| crystal | symmetry | theory | remark | magnetic moment per formula unit [μB] |
|---|---|---|---|---|
| FePO4 | C2/c | r2SCAN+U | - | 0.00 |
| TiCoIrCu | P4222, no. 93 | r2SCAN+rVV10 | another spin order may be lower | 1.13 |
| Mg2ZnIn | P4/mmm | DFT (PBEsol) | - | 0.00 |
| HfTi3C4 | R-3m, no. 166 | r2SCAN meta-GGA | - | 0.00 |
| Sc3TiO | Pm-3m, no. 221 | r2SCAN meta-GGA | not the ground state | 3.26 |
| Sc2Ni2Pb | Cmmm, no. 65 | r2SCAN meta-GGA | - | 0.00 |
| Sr3Al2F12 | Ia-3d, no. 230 | r2SCAN meta-GGA | - | 0.00 |
| Ca2MnVO6 | P4/mmm, no. 123 | DFT (PBE) | another spin order may be lower | 2.75 |
| potassium metaniobate | R-3, no. 148 | r2SCAN meta-GGA | - | 0.00 |
| Ti2Si | Fddd, no. 70 | r2SCAN meta-GGA | - | 0.0 |
| InSiS | R-3m, no. 166 | HSE06 hybrid DFT | - | 0.00 |
| YRhGaSb3 | Cmcm, no. 63 | r2SCAN+rVV10 | - | 0.00 |
| Nb2SeS2 | P1, no. 1 | r2SCAN+rVV10 | - | 1.0 |
| CuPS | Pnma | HSE06 hybrid DFT | - | 0.00 |
| CuInSnS4 | I-4, no. 82 | r2SCAN meta-GGA | - | 0.00 |
| Ce3Rh4 | R-3, no. 148 | r2SCAN meta-GGA | - | 0.00 |